First-principles data

DFT (r2SCAN) gives BaPdZnIn [R3m] a daylight through a 10 nm film of 51 %, a width of hyperbolic range of 0.00 eV and a mean interband ε2 from 800 to 2500 nm of 31.

vdW-DF3-opt2 predicts that CdZn5S5Se [P3m1] has a volume of 21.0 Å³ per atom.

HSE06+SOC predicts that CB electrons in beta-lithium metatitanate [C2/c] has a highest power factor over relaxation time (300 K) of 14 ×10¹⁰ W/(m K² s) and a highest power factor over relaxation time (900 K) of 29 ×10¹⁰ W/(m K² s).

DFT (r2SCAN) predicts that Cr2Co3Ir3 [P-6m2] has an interband ε2 (3 eV) of 21 and an interband ε2 (5 eV) of 7.9.

DFT (r2SCAN) gives Hf2Co3CuAl2 [P3m1] a states at Fermi level with spin-orbit coupling of 0.53 per eV per atom and a cohesive energy with spin-orbit coupling of 5.01 eV/atom.

DFT (r2SCAN) predicts that Y3Mg3Pt2Au [P-62m] has a field gradient Vzz (Y) of 3.71 ×10²¹ V/m², a field gradient's asymmetry (Y) of 0.41, a field gradient Vzz (Mg) of -0.41 ×10²¹ V/m², a field gradient's asymmetry (Mg) of 0.57, a quadrupole coupling size (Mg) of 1.99 MHz and a highest NQR line (Mg) of 0.565 MHz.

DFT (r2SCAN) gives the (103) surface plane of Mn2GaGe [P4/mmm] a surface energy of 1.10 J/m².

hybrid DFT (HSE06) predicts that La3YCu2O8 [P4mm] has a sizes of the largest moments within atomic spheres (Cu) of 0.66 μB.

r2SCAN+rVV10 gives Tl2HgSnCl4 [C2/m] an electron density of states mass of 0.63 m_e, an effective density of conduction states at 300 K of 1.3e+19 per cm³, a distance to the next conduction band of 1.09 eV, a hole mass of 0.53 m_e, a hole density of states mass of 0.54 m_e and an effective density of valence states at 300 K of 9.8e+18 per cm³.

r2SCAN+SOC gives hole-type charge carriers in KAlMo2O8 (potassium aluminum molybdate) [P-3m1] a Seebeck coefficient at 600 K (doping 1e+18 per cm³) of 783 μV/K, a Seebeck coefficient at 600 K (doping 1e+19 per cm³) of 585 μV/K, a Seebeck coefficient at 600 K (doping 1e+20 per cm³) of 388 μV/K and a Seebeck coefficient at 600 K (doping 1e+21 per cm³) of 203 μV/K.

r2SCAN with HSE06 band edges predicts that a Si dopant on an Al site in huntite-type holmium aluminum borate has an emission width at 300 K (hole capture at charge 0) of 1.12 eV.

DFT (r2SCAN) gives Ca8In2Al [Immm] a plasma frequency of 1.85 eV, a rms Fermi velocity of 3.40 ×10⁵ m/s, a resistivity times mean free path of 52.4 ×10⁻¹⁶ Ω m², a lowest plasma frequency of 1.32 eV, a highest plasma frequency of 2.29 eV and a resistivity times mean free path along best axis of 36.0 ×10⁻¹⁶ Ω m².

HSE06+BSE predicts that carobbiite (potassium fluoride) (ε_biax = -0.8% in the (111) plane) has a binding energy of the lowest direct exciton of 1.672 eV, an energy of the lowest bright exciton of 6.456 eV and a refractive index at 589 nm with excitons of 1.482. When unstrained KF (Fm-3m) is measured, the exciton binding energy is 0.9 eV and the refractive index is 1.36 (mean index).

DFT (r2SCAN) gives LaYRu2Sn2 [Cm] a formation energy of -0.55 eV per atom.

r2SCAN+rVV10 gives IrF4 (iridium tetrafluoride) [P2_1/c] a net magnetic moment of 0.00 μB per atom.

hybrid DFT (HSE06) gives RbCuWO4 [I-4] (ε_biax = +1.5% in the (001) plane) a calculated band gap of 3.11 eV.

DFT (r2SCAN) gives SrCa2Al9 [R-3m] a wavelength (dip in reflectance) of 410 nm and a reflectance (dip in reflectance) of 64 %.

r2SCAN+rVV10 gives RbHoSiSe4 [P21/m] (remark: 4f levels left out) an energy above hull of 0.0 meV/atom and a density of 5.02 g/cm³.

r2SCAN with HSE06's shift predicts that 86.4ZrO2·9.1Y2O3·4.5La2O3 glass (remark: a learned potential made the glass) has a calculated Tauc gap of 5.157 eV and a refractive index at 633 nm of 2.136.

r2SCAN+rVV10 predicts that a LaBi(100)/ZnSe(110) junction (remark: this method failed a lab check: work of separation) has a work of separation of 0.44 J/m².

r2SCAN+rVV10 predicts that CuMgZnInSe4 [I-4] has a formation energy of -0.82 eV per atom.

DFT (r2SCAN) predicts that Eu3Pd2P4 [C2/m] has a states at the Fermi level per eV per atom of its element (Eu 5d) of 0.18, a states at the Fermi level per eV per atom of its element (Eu 4f) of 1.55, a states at the Fermi level per eV per atom of its element (Pd 4d) of 0.17 and a states at the Fermi level per eV per atom of its element (P 3p) of 0.20.

DFT (r2SCAN) predicts that Ba5V3O12F [P6_3/m] (at 300 kelvin) has a lattice thermal conductivity of 1.2 W/(m K), an isotopically pure lattice thermal conductivity of 1.2 W/(m K), a lattice thermal conductivity in 100 nm grains of 0.96 W/(m K), a lattice thermal diffusivity of 0.64 mm²/s, an isochoric heat capacity of 1.85 MJ/(m³ K) and a heat capacity weighted anharmonic linewidth percent of frequency of 5.6.

DFT (r2SCAN) gives a Fe dopant on a Ni site in ZrNi2In5 [C2/m] (on 1 of 8 sublattice sites) a lattice constant a of 6.143 Å, a lattice constant b of 6.142 Å, a lattice constant c of 8.533 Å, a mean distance from the doped site to its 12 nearest neighbours of 2.851 Å and a change in volume per atom of 0.528 %.